Simulation summary

| crystal | space group | system | theory | remark | result | expt. |
|---|---|---|---|---|---|---|
| LaIn | Cmcm | - | r²SCAN | - | ρλ product along the least favorable axis 43.4 ×10⁻¹⁶ Ω m² | - |
| ordered V₃W₁.₅Mo₀.₅ | P2₁/m | no spin | r²SCAN | - | bulk modulus 239 GPa | - |
| Sr₂Fe₂OSe₂F₂ | I4/mmm | - | r²SCAN | - | electron occupation of the 2p subshell per fluorine atom 5.8; barycentre of the filled part of the F 2p band referenced to the valence band edge E_v -5.93 eV | - |
| MgHgS2 | Pmc21 | - | MACE-MPA-0 (machine-learned potential) | - | bulk modulus 51 GPa | - |
| CaMg₂Zn₆ | P6/mmm | - | r²SCAN | - | spectral width of the hyperbolic regime 0.00 eV; mean interband ε″ (800–2500 nm) 53 | - |
| W₃Te | Pm-3n | - | LDA | - | V/N 16.3 Å^3/atom | - |
| ordered SrSi₀.₂₅Ge₀.₇₅ | Pmm2 | Al(Ge) center (site 1 of 3), 1 in 12 | r²SCAN | - | a 4.166 Å; b 4.841 Å; lattice parameter c 11.40 Å; mean distance between the dopant and its 2 nearest neighbours 2.606 Å; relative change in volume per atom 0.828 % | - |
| FrLiMoO4 | F-43m | - | r2SCAN + spin-orbit coupling | - | magnitude of the valence-band spin splitting 0.00 meV; CB spin splitting 4 meV; spin-splitting strength α in the conduction band 0.08 eV Å | - |
| Mg5Ag4Bi | P4/mmm | - | r²SCAN | - | E_f -0.17 eV atom⁻¹ | - |
| TiFeRhAl | F-43m | valence-band holes | r2SCAN + spin-orbit coupling | The undoped crystal's own electrons and holes change the coefficient by 10 μV/K or more up to 10¹⁹ per cm³ at 600 K and up to 10²⁰ at 900 K, and the second set's often at heavier doping and lower temperature too. Those values hang on the gap, and on giving electrons and holes the same relaxation time. HSE06 gives these bands a gap of 1.28 eV | thermoelectric power at 600 K and a carrier density of 1e+18 cm⁻³ 97 μV K⁻¹; thermoelectric power at 600 K and a carrier density of 1e+19 cm⁻³ 245 μV K⁻¹; thermoelectric power at 600 K and a carrier density of 1e+20 cm⁻³ 194 μV K⁻¹; thermoelectric power at 600 K and a carrier density of 1e+21 cm⁻³ 62 μV K⁻¹ | - |
| Zn4BeS5 | I-4m2 | Be vacancy, in the growth that favours it most | r2SCAN with HSE06 band edges | - | E_form (E_F at midgap) 0.33 eV | - |
| YAu₂Al₄Si | P4/nmm | - | r²SCAN | - | volume-normalised absorption cross-section of a small spherical particle in water over 400–700 nm 12 μm²/μm³; volume-normalised absorption cross-section of a small spherical particle in water over 700–1350 nm 6.0 μm²/μm³ | - |
| Dy2CuGe4O12 | P-1 | - | r2SCAN+U | - | electron occupation of the 5d subshell per dysprosium atom 1.1; barycentre of the filled part of the Dy 5d band referenced to the valence band edge E_v -2.83 eV; electron occupation of the 3d subshell per copper atom 9.2; barycentre of the filled part of the Cu 3d band referenced to the valence band edge E_v -3.01 eV; electron occupation of the 4s subshell per germanium atom 0.5; barycentre of the filled part of the Ge 4s band referenced to the valence band edge E_v -7.40 eV | - |
| La8Ir3Au3N | R-3m | - | r²SCAN | - | N_5d(E_F) of La in states/(eV·La atom) 0.57; N_4f(E_F) of La in states/(eV·La atom) 0.071; N_5d(E_F) of Ir in states/(eV·Ir atom) 0.094; N_5d(E_F) of Au in states/(eV·Au atom) 0.033; N_2p(E_F) of N in states/(eV·N atom) 0.14 | - |
| Cu3Au-type MnPt₃ | - | +1% biaxial strain in the (111) plane | LDA (VWN) | - | magnetization M 1.05 μ_B/atom | unstrained MnPt3 (Cu3Au type, Pm-3m): saturation moment per atom = 1.01 μB (0 K, ordered state) |
| In₂HfO₅ | Pnma | - | r²SCAN | - | hull distance 109 meV atom⁻¹; E_coh 5.64 eV atom⁻¹; density ρ 7.91 g/cm³; ΔE_f with SOC -2.471 eV atom⁻¹ | - |
| Ba₇Ge₃N₂ | Cmmm | - | r²SCAN | - | N-site V_zz 0.10 ×10²¹ V/m²; asymmetry parameter η of the N EFG tensor 0.26; N quadrupolar coupling magnitude 0.051 MHz; highest zero-field quadrupole resonance frequency of the N nuclei 0.041 MHz | - |
| In₀.₁₂₅Ga₀.₈₇₅As₀.₁₂₅Sb₀.₈₇₅/InₓGa₁₋ₓSb (x = 0.125) heterostructure, (001) orientation, at the in-plane lattice constant of GaSb | - | - | HSE06 + spin-orbit coupling | - | CBO (In₀.₁₂₅Ga₀.₈₇₅Sb − In₀.₁₂₅Ga₀.₈₇₅As₀.₁₂₅Sb₀.₈₇₅) 0.121 eV; VBO (In₀.₁₂₅Ga₀.₈₇₅As₀.₁₂₅Sb₀.₈₇₅ − In₀.₁₂₅Ga₀.₈₇₅Sb) -0.0723 eV; computed band gap of In₀.₁₂₅Ga₀.₈₇₅As₀.₁₂₅Sb₀.₈₇₅ 0.404 eV; computed band gap of In₀.₁₂₅Ga₀.₈₇₅Sb 0.453 eV | - |
| NaCaUBr₆ | P-31c | - | r2SCAN+U shifted to the HSE06 gap | - | long-wavelength refractive index 1.79; electronic contribution to the dielectric constant 3.22; real refractive index (589 nm) 1.84; birefringence Δn at long wavelengths 0.028; double refraction for 589 nm light 0.033; Abbe value 18 | - |
| La3IrPd | C2/m | - | r²SCAN | - | average Bader volume per La atom 29.0 Å³; average Bader volume per Ir atom 34.5 Å³; average Bader volume per Pd atom 33.7 Å³ | - |
| Ag3TaTe4 | P-43m | at 600 K | r2SCAN+rVV10 | - | 3rd-order/2nd-order force ratio in percent for thermal displacements with classical statistics 29; percentage of the inverse lifetime of heat-carrying phonons due to four-phonon collisions 44; percent of lattice heat conduction due to interband phonon tunneling 8 | - |
| LiAg5Cl6 | C2/m | - | r2SCAN + spin-orbit coupling | - | magnitude of the valence-band spin splitting 0.00 meV; spin-splitting coefficient α_VB 0.00 eV Å; CB spin splitting 0.00 meV; spin-splitting strength α in the conduction band 0.00 eV Å | - |
| orthorhombic RuAs₂ (010) deposited on hexagonal BeO (10-10) | - | - | r2SCAN+rVV10 | - | work of interfacial separation 0.368 J/m2; shortest interfacial contact distance 2.67 Å; interfacial dipole -0.00703 eV | - |
| Ga₄NAs₂Bi | I-42m | - | PBEsol | - | V/N 20.8 Å^3/atom | - |